DFT results

- Co2MnPaO6 (space group P1): r²SCAN+U shifted to the HSE06 gap refractive index at 589 nm (at 33° from b) 2.16, refractive index at 589 nm (at 19° from c) 2.31, refractive index at 589 nm (at 53° from a) 2.35
- RbSnH₃ (space group Pnma): r²SCAN shifted to the HSE06 gap refractive index at 589 nm (along a) 2.07, refractive index at 589 nm (along b) 2.21, refractive index at 589 nm (along c) 2.06